1. La2Ir3CuZn4 (P-4m2), on the lattice of La2Ir3CuAl4: r²SCAN+D3(BJ)+SOC density of states within about 0.2 eV of the Fermi energy 0.397 states/eV per atom
2. Si(001)/Er5Si3 interface, with segregated C: r2SCAN interface energy 0.54 J/m2
3. HoNiSb(110) (F-43m) on an Ag3PO4(110) (P-43n) substrate: r²SCAN+rVV10 with HSE06 band edges (remark: 4f levels left out) valence-band offset (HoNiSb minus Ag3PO4) 1.27 eV, conduction-band offset (HoNiSb minus Ag3PO4) -0.0822 eV
4. CuScZrS4 (Imma): HSE06 + spin-orbit coupling undoped Seebeck coefficient α at 600 K (scattering rate ∝ DOS) -594 uV/K, undoped Seebeck coefficient α at 900 K (scattering rate ∝ DOS) -400 uV/K
5. HfMoO4 (I4_1/amd): r²SCAN+U nearest-neighbour bond length d(Mo–O) 2.15 Å, nearest-neighbour bond length d(Hf–O) 2.18 Å
6. Sc3PtGa2Al3 (P-62m): r2SCAN bulk modulus 110 GPa
7. ScTi2 (P-62m): r2SCAN atomic volume 19.6 A^3/atom
8. ScSbTe3 (Pnma), interstitial hydrogen (H_i): r²SCAN+rVV10 with HSE06 band edges E_ZPL (hole capture, initial charge 0) 0.91 eV, relaxation energy E_rel (hole capture, initial charge 0) 0.61 eV
9. BaCu2O4 (I4_1/a), temperature: 900, bands: hse06, carriers: electrons, doping: 19: perturbation theory (r²SCAN) electronic dielectric constant supplied to AMSET 8.3
10. Zr2CuZn (P4/mmm): r2SCAN ħω_p (intraband, unscreened) 3.85 eV, ħω of the lowest plasmon 14.64 eV, Q_LSP (−ε′/ε″) at 633 nm 0.09, fraction of incident sunlight absorbed by an opaque specimen 43 %, light transmittance τv of a 10 nm layer 25 %, spectral width of the hyperbolic regime 0.00 eV
11. Y3Co2Pd (P4/mmm): r2SCAN magnetic moment per atom 0.19 Bohr magnetons per atom
12. Ir5Sn7 (I4mm), neutral iridium vacancy defect (Vac_Ir), site 8d at 0.24 0 0.32, Ir-rich: r2SCAN unrelaxed E_form 1.36 eV, Δμ_tot 0.0 μ_B
13. Hg2GeSiAs4 (I-4), at 600 K: r²SCAN+rVV10 median MFP of heat-carrying phonons 4.5 nm, median group velocity of heat-carrying phonons 1.6 km/s, median phonon scattering time for heat-carrying modes 3.0 ps
14. Zn3AsPO8 (P1): SevenNet-l3i5 (machine-learned potential) atomic volume 12.3 A^3/atom
15. La2Zn2O5 (Pnma), native lanthanum interstitial (La_i): HSE06 (3+/2+) CTL above the VBM 3.05 eV, (3+/2+) CTL below the CBM 0.35 eV
16. Ti3RuAl2N2 (P3m1): PET-MAD-S 1.6 (machine-learned potential) bulk modulus 143 GPa
17. R3m BaTiO3(11-20) on Pnnm InS(010): r²SCAN+rVV10 with HSE06 band edges valence-band offset (BaTiO3 minus InS) -2.50 eV, conduction-band offset (BaTiO3 minus InS) -0.72 eV
18. Mn3Ti3Sn2O16 (Cm): r²SCAN+U energy above the convex hull 116 meV/atom, density ρ 4.83 g/cm^3, formation energy per atom including spin-orbit coupling -2.304 eV per atom
19. Pt5Ag (Cmmm): rVV10 density of states within about 0.2 eV of the Fermi energy 1.115 states/eV per atom
20. Ca2TiSnSi2O10 (P-1), tin-site antimony (Sb_Sn): r²SCAN with HSE06 band edges PL FWHM (300 K, hole capture, initial charge 0) 0.71 eV
21. Zn2Ga2O5 (R3m): r²SCAN+D4 calculated electronic band gap 1.68 eV
22. Tl2BiAuCl6 (P1): r²SCAN+rVV10 shifted to the HSE06 gap refractive index at 589 nm in a direction 47° from the b axis 2.17, refractive index at 589 nm in a direction 17° from the a axis 2.19, n(589 nm) nearly ⊥ ab 2.27
23. Y2PdCu (P2_1/m): r2SCAN real part of the dielectric function at 633 nm -5.5, imaginary part of the relative permittivity at 633 nm 12
24. zinc orthoarsenite (Zn3As2O6) (P2_1/c), at 300 K: r2SCAN median vg of heat-carrying phonons along the κ_max direction 1.6 km/s, median phonon scattering time for heat-carrying modes in the direction of best heat conduction 9.3 ps